Simulation summary

According to r²SCAN, tau-zirconium hydrogen phosphate has a Zr-projected mean phonon frequency of 238 cm⁻¹, a H-projected mean phonon frequency of 1644 cm⁻¹, a P-projected mean phonon frequency of 652 cm⁻¹ and an O-projected mean phonon frequency of 495 cm⁻¹.
According to r²SCAN, CuMn3Sn2S8 (R3m, rhombohedral) has a Cu-projected mean phonon frequency of 122 cm⁻¹, a Mn-projected mean phonon frequency of 152 cm⁻¹, a Sn-projected mean phonon frequency of 130 cm⁻¹ and a S-projected mean phonon frequency of 227 cm⁻¹.
At the r2SCAN+U level, Mo(PO4)F (C2/m, monoclinic) shows a Mo-projected mean phonon frequency of 254 cm⁻¹, a P-projected mean phonon frequency of 645 cm⁻¹, an O-projected mean phonon frequency of 510 cm⁻¹ and a F-projected mean phonon frequency of 329 cm⁻¹.
According to r²SCAN, Cs2Co3S4 (Ibam, orthorhombic) has a Cs-projected mean phonon frequency of 61 cm⁻¹, a Co-projected mean phonon frequency of 169 cm⁻¹ and a S-projected mean phonon frequency of 232 cm⁻¹.
At the r2SCAN+rVV10 level, Cu2HgSnTe2Se2 (C2, monoclinic) shows a DOS-weighted average phonon frequency ωav of 120 cm⁻¹, an equivalent Debye temperature for the first phonon frequency moment of 230 K, a largest gap in the phonon spectrum of 9 cm⁻¹, a ZPE of 22.3 meV per atom and a constant-volume specific heat capacity at 298 K of 0.224 J/g·K.
According to r2SCAN+rVV10, NiGa2Se4 (P-3m1, trigonal) has a Ni-projected mean phonon frequency of 164 cm⁻¹, a Ga-projected mean phonon frequency of 176 cm⁻¹ and a Se-projected mean phonon frequency of 157 cm⁻¹.
At the r2SCAN+rVV10 level, Y2GeTe4 (C2/m, monoclinic) shows an Y-projected mean phonon frequency of 128 cm⁻¹, a Ge-projected mean phonon frequency of 87 cm⁻¹ and a Te-projected mean phonon frequency of 95 cm⁻¹.
At the r²SCAN level, LaMnOTe2 (C2/m) shows a La-projected mean phonon frequency of 113 cm⁻¹, a Mn-projected mean phonon frequency of 159 cm⁻¹, an O-projected mean phonon frequency of 320 cm⁻¹ and a Te-projected mean phonon frequency of 94 cm⁻¹.
At the r2SCAN+U level, Li2Ni3AsO8 (R-3, rhombohedral) shows a Li-projected mean phonon frequency of 413 cm⁻¹, a Ni-projected mean phonon frequency of 315 cm⁻¹, an As-projected mean phonon frequency of 303 cm⁻¹ and an O-projected mean phonon frequency of 493 cm⁻¹.
According to r2SCAN+rVV10, Ca(N2H4)2(BH4)2 (C2/m, monoclinic) has a Ca-projected mean phonon frequency of 190 cm⁻¹, a B-projected mean phonon frequency of 552 cm⁻¹, a N-projected mean phonon frequency of 593 cm⁻¹ and a H-projected mean phonon frequency of 1533 cm⁻¹.
At the r2SCAN+U level, Ta2MoO6 (P-31m, trigonal) shows a Ta-projected mean phonon frequency of 167 cm⁻¹, a Mo-projected mean phonon frequency of 215 cm⁻¹ and an O-projected mean phonon frequency of 456 cm⁻¹.
According to r²SCAN, barium zirconate (I4/mcm, tetragonal) has a Ba-projected mean phonon frequency of 96 cm⁻¹, a Zr-projected mean phonon frequency of 231 cm⁻¹ and an O-projected mean phonon frequency of 357 cm⁻¹.
At the r²SCAN level, CBBF (R32, rhombohedral) shows a Cs-projected mean phonon frequency of 62 cm⁻¹, a Be-projected mean phonon frequency of 697 cm⁻¹, a B-projected mean phonon frequency of 935 cm⁻¹, an O-projected mean phonon frequency of 569 cm⁻¹ and a F-projected mean phonon frequency of 272 cm⁻¹.
At the r²SCAN level, ordered Mg0.25Zn0.75Se (P-43m, cubic) shows a Mg-projected mean phonon frequency of 261 cm⁻¹, a Zn-projected mean phonon frequency of 143 cm⁻¹ and a Se-projected mean phonon frequency of 154 cm⁻¹.
At the r²SCAN level, AuGeSiP3 (Cm, monoclinic) shows an Au-projected mean phonon frequency of 70 cm⁻¹, a Ge-projected mean phonon frequency of 185 cm⁻¹, a Si-projected mean phonon frequency of 329 cm⁻¹ and a P-projected mean phonon frequency of 306 cm⁻¹.
At the r²SCAN level, NiGaV3Se8 (R3m) shows a DOS-weighted average phonon frequency ωav of 168 cm⁻¹, an equivalent Debye temperature for the first phonon frequency moment of 322 K, a largest gap in the phonon spectrum of 27 cm⁻¹, a ZPE of 31.2 meV per atom and a constant-volume specific heat capacity at 298 K of 0.334 J/g·K.
At the r²SCAN level, molybdenum monoboride (I4_1/amd, tetragonal) shows a Mo-projected mean phonon frequency of 221 cm⁻¹ and a B-projected mean phonon frequency of 566 cm⁻¹.
At the r²SCAN level, Ba3Sr4O7 (Immm, orthorhombic) shows a Ba-projected mean phonon frequency of 106 cm⁻¹, a Sr-projected mean phonon frequency of 129 cm⁻¹ and an O-projected mean phonon frequency of 262 cm⁻¹.
At the r²SCAN level, Ag6TiF12 (R-3, rhombohedral) shows a DOS-weighted average phonon frequency ωav of 192 cm⁻¹, an equivalent Debye temperature for the first phonon frequency moment of 368 K, a largest gap in the phonon spectrum of 60 cm⁻¹, a ZPE of 35.6 meV per atom and a constant-volume specific heat capacity at 298 K of 0.466 J/g·K.
According to r²SCAN, Ca4CeN4 (C2/m) has a Ca-projected mean phonon frequency of 217 cm⁻¹, a Ce-projected mean phonon frequency of 143 cm⁻¹ and a N-projected mean phonon frequency of 340 cm⁻¹.
At the r2SCAN+U level, NaGe2VO6 (C2/c) shows a Na-projected mean phonon frequency of 188 cm⁻¹, a Ge-projected mean phonon frequency of 301 cm⁻¹, a V-projected mean phonon frequency of 291 cm⁻¹ and an O-projected mean phonon frequency of 474 cm⁻¹.